| Crystal | Symmetry | Functional | Result |
|---|---|---|---|
| AlTiPt6 | P4/mmm, tetragonal | PET-MAD-S 1.6 (machine-learned potential) | unit cell volume (8 atoms) 119.4 Å³ |
| Ti5VGa6 | Immm, orthorhombic | r2SCAN | unit cell volume (24 atoms) 363.1 Å³; volume per atom 15.13 Å³ |
| ZrCrSi | P4/nmm, tetragonal | r2SCAN | unit cell volume (6 atoms) 99.42 Å³ |
| TiAg | P-3m1, trigonal | r2SCAN | cell volume (4 atoms) 69.52 Å³; volume per atom 17.38 Å³ |